Sc2GeO5 (space group C2/c) was studied in hybrid DFT (HSE06), where its static dielectric constant κ equals 11.
InOF (space group Fddd) was studied in DFT (r2SCAN) (remark: has imaginary modes), where its most negative vibrational frequency of the lattice equals -25 cm⁻¹ and its max. phonon frequency equals 618 cm⁻¹.
Within r2SCANh, Hg1 O6 Sr1 Ti2 (space group P4$_2$mc, tetragonal) (remark: without LO-TO splitting) is found to have a top zone-centre optical mode of 798 cm⁻¹.
a film of TiAl(101) on Ta-terminated 211 MAX-type Ta$_2$AlC(0001) was studied in r2SCAN+rVV10 (remark: this method failed its lab check), where its W$_{sep}$ equals 4.63 J m⁻², its adhesion energy W$_{ad}$ (capped at twice the metal's surface energy) equals 4.09 J m⁻² and its angle of contact equals 0 deg.
Within r2SCAN+rVV10, Tl2RhCl6 (space group R-3) is found to have a magnitude of the Rh spin magnetic moment with spin-orbit coupling of 0.31 μ_B and a total spin moment M$_{spin}$ with spin–orbit coupling (SOC) of 0.79 μB per formula unit.
Within hybrid DFT (HSE06), the (110) monoclinic zinc diarsenide surface (2 Zn termination above As, from the bulk band edges) is found to have a conduction band minimum below the vacuum level of 3.8 eV.
Within r2SCAN+rVV10, Cs2CaCe2S6 (space group C2/m) is found to have a Cs 5p orbital occupancy per atom of 6.0, a centre of gravity of the occupied Cs 5p states with respect to the top of the valence band of -7.41 eV, a Ce 5d orbital occupancy per atom of 2.2, a Ce 4f orbital occupancy per atom of 1.0, a centre of gravity of the occupied Ce 4f states with respect to the top of the valence band of -0.41 eV and a S 3p orbital occupancy per atom of 4.8.
In1 Pt6 Sc5 (space group Immm, orthorhombic) was studied in DFT (r2SCAN), where its unscreened free-carrier plasma energy ħω_p equals 5.03 eV, its smallest eigenvalue of the unscreened plasma frequency tensor equals 4.21 eV, its ħω of the lowest plasmon equals 12.15 eV, its localised surface plasmon Q factor (−ε$_1$/ε$_2$) for 633 nm light equals 0.87, its opaque-surface solar absorptance α$_{sol}$ equals 35 % and its T$_{vis}$ of a 10 nm film equals 51 %.
Within DFT (r2SCAN), Ba1 Pt1 (space group P6$_3$/mmc, hexagonal) (remark: metallic, and in good metals electrons carry most of the heat) is found to have an electronic heat conductivity λ$_e$ at 300 K by the Wiedemann–Franz–Lorenz law of 26 W m-1 K-1, a B/G ratio of 2.89, a longitudinal sound velocity of 2.97 km s⁻¹, a transverse speed of sound of 1.45 km s⁻¹, a mean sound speed of 1.63 km s⁻¹, a Debye temperature θ$_D$ of 155 K and a κ$_{min}$ of 0.33 W m-1 K-1.
Au3 Sb2 (space group Ibam, orthorhombic) was studied in DFT (r2SCAN), where its average Bader charge of Au equals -0.38 e and its average Bader charge of Sb equals 0.58 e.
As1 Pd4 Si1 (space group Pnma, orthorhombic) was studied in DFT (r2SCAN), where its Fermi-level density of states equals 0.36 per eV per atom.
Within hybrid DFT (HSE06), MgZnB2O5 (space group P-1) is found to have a magnetic moment of 0.0 μ_B/atom.